With PBEsol+DMFT, we obtain for NbCu2Al (space group P4/mmm) a largest lasting moment of a d shell in the paramagnet of 0.222 μB, a largest instantaneous moment of a d shell of 1.766 μB and a mass enhancement of the quasiparticles of 1.124.

Calculations on tetragonal AlTi3 (space group #139) (at the lattice parameters of Ti3In) with PBEsol+DMFT yield a largest lasting moment of a d shell in the paramagnet of 0.247 μB, a largest instantaneous moment of a d shell of 1.680 μB and a mass enhancement of the quasiparticles of 1.251.

With PBEsol+DMFT, we obtain for a neutral Co monovacancy (site 2 of 2) in cubic CoMg (space group #227) (24-atom simulation cell) a largest lasting moment of a d shell in the paramagnet of 0.773 μB and a largest instantaneous moment of a d shell of 1.544 μB.

With PBEsol+DMFT, we obtain for MAX-phase AlTi2N a largest lasting moment of a d shell in the paramagnet of 0.089 μB, a largest instantaneous moment of a d shell of 1.554 μB and a mass enhancement of the quasiparticles of 1.165.

Calculations on Rh2In2Sn (space group P-3m1) with PBEsol+DMFT yield a largest lasting moment of a d shell in the paramagnet of 0.048 μB, a largest instantaneous moment of a d shell of 1.134 μB and a mass enhancement of the quasiparticles of 1.077.

Calculations on hexagonal MnZr3Sc3Sb2 (space group #189) with PBEsol+DMFT yield a largest lasting moment of a d shell in the paramagnet of 1.098 μB and a largest instantaneous moment of a d shell of 2.310 μB.

Calculations on tetragonal Ru6MoTi (space group #123) with PBEsol+DMFT yield a largest lasting moment of a d shell in the paramagnet of 0.169 μB, a largest instantaneous moment of a d shell of 1.762 μB and a mass enhancement of the quasiparticles of 1.204.

Calculations on tetragonal PdFeAs (space group #129) with PBEsol+DMFT yield a largest lasting moment of a d shell in the paramagnet of 1.949 μB, a largest instantaneous moment of a d shell of 2.431 μB and a mass enhancement of the quasiparticles of 4.712.

Calculations on cubic GaCo2Ge (space group #225) (biaxial ε_∥ = +1.5%, (001) plane) with PBEsol+DMFT yield a largest lasting moment of a d shell in the paramagnet of 0.355 μB, a largest instantaneous moment of a d shell of 1.384 μB and a mass enhancement of the quasiparticles of 1.666.

Calculations on Ti3Co2Ir3 (space group P-62m) (-3.6% uniaxial strain along [0001]) with PBEsol+DMFT yield a largest lasting moment of a d shell in the paramagnet of 0.137 μB, a largest instantaneous moment of a d shell of 1.582 μB and a mass enhancement of the quasiparticles of 1.143.

Calculations on orthorhombic ZnFeRuY2 (space group #44) with PBEsol+DMFT yield a largest lasting moment of a d shell in the paramagnet of 1.791 μB, a largest instantaneous moment of a d shell of 2.306 μB and a mass enhancement of the quasiparticles of 3.163.

Calculations on TaMoW2 (space group Fm-3m) with PBEsol+DMFT yield a largest lasting moment of a d shell in the paramagnet of 0.000 μB, a largest instantaneous moment of a d shell of 1.732 μB and a mass enhancement of the quasiparticles of 1.022.

With PBEsol+DMFT, we obtain for rhombohedral Cd3CoMg2 (space group #166) a largest lasting moment of a d shell in the paramagnet of 0.565 μB, a largest instantaneous moment of a d shell of 1.403 μB and a mass enhancement of the quasiparticles of 1.689.

Calculations on Fe9AlGa2 (space group P-3m1) with PBEsol+DMFT yield a largest lasting moment of a d shell in the paramagnet of 1.759 μB and a largest instantaneous moment of a d shell of 2.314 μB.

Calculations on tetragonal Co6SiSb (space group #123) with PBEsol+DMFT yield a largest lasting moment of a d shell in the paramagnet of 0.540 μB, a largest instantaneous moment of a d shell of 1.508 μB and a mass enhancement of the quasiparticles of 1.742.

Calculations on rhombohedral Sn3TiS7Se (space group #160) with PBEsol+DMFT yield a largest lasting moment of a d shell in the paramagnet of 0.000 μB and a largest instantaneous moment of a d shell of 1.391 μB.